First-principles data

With rSCAN, we obtain for ScGa2AlN4 [P-4m2] a calculated Eg of 2.76 eV.